Ge2 Sn1 Zr5 in Fmmm, antimony at the germanium position (Sb<sub>Ge</sub>), site fraction 1/8 by DFT (r2SCAN) → density of states within about 0.4 eV of the Fermi energy 0.880 states/eV per atom
Al1 O1 Sc3 in Pm-3m by r2SCAN+rVV10 → net magnetic moment μ 0.00 μ_B/atom
Rb2BeVS4 in Fddd by r2SCAN+rVV10 → minimum Be–S interatomic distance 2.13 Å, minimum V–S interatomic distance 2.20 Å, minimum Rb–S interatomic distance 3.40 Å
B(011) in Pnnm, top layer B, then B, B and B, from the bulk band edges by hybrid DFT (HSE06) → surface IP 5.39 eV
Pd1 Ru3 Sc4 in P4/mmm by DFT (r2SCAN) → E<sub>f</sub> -0.71 eV per atom
Al1 Au8 Zn2 in C2/m by DFT (r2SCAN) → unscreened free-electron (Drude) plasma energy 6.70 eV, smallest principal Drude plasma energy ħω_p 6.11 eV, plasmonic quality factor −ε<sub>1</sub>/ε<sub>2</sub> at 633 nm 1.1, total solar absorptance of an opaque surface 24 %, visible light transmittance of a 10 nm film 30 %, spectral extent of optical hyperbolicity 0.00 eV
R-3m Bi2Se3(0001) on P-31m CdAs2O6(10-10) by r2SCAN+rVV10 with HSE06 band edges → ΔE<sub>v</sub> (Bi<sub>2</sub>Se<sub>3</sub> relative to CdAs<sub>2</sub>O<sub>6</sub>) 3.94 eV, ΔE<sub>c</sub> (Bi<sub>2</sub>Se<sub>3</sub> relative to CdAs<sub>2</sub>O<sub>6</sub>) -0.0607 eV
Al2 La5 Se2 in Cmce by r2SCAN+rVV10 → net magnetic moment μ 0.09 μ_B/atom
Fe2 Pt1 V1 in P4/mmm by DFT (r2SCAN) → intraband plasma frequency 4.39 eV, √⟨v_F²⟩ 3.94 ×10⁵ m/s, bulk resistivity × electron mean free path 11.3 ×10⁻¹⁶ Ω m², minimum plasma frequency 4.08 eV, maximum plasma frequency 4.54 eV, best-axis ρλ 10.2 ×10⁻¹⁶ Ω m²
Ni3 Pt2 in Pm by DFT (r2SCAN) → Fermi-level DOS projected onto Ni 3d orbitals (per eV per Ni atom) 0.74, Fermi-level DOS projected onto Pt 5d orbitals (per eV per Pt atom) 0.42
Ta6PtAl in Pm-3 by DFT (r2SCAN) → volume-normalized absorption cross section of a small nanosphere in water (400–700 nm) 12 μm²/μm³, volume-normalized absorption cross section of a small nanosphere in water (700–1350 nm) 2.9 μm²/μm³
Bi1 Ga2 Y5 in I4/mcm by DFT (r2SCAN) → electron occupation of the 6s subshell per bismuth atom 1.6, centre of gravity of the occupied Bi 6s states with respect to the Fermi energy -11.51 eV, electron occupation of the 6p subshell per bismuth atom 3.8, centre of gravity of the occupied Bi 6p states with respect to the Fermi energy -3.15 eV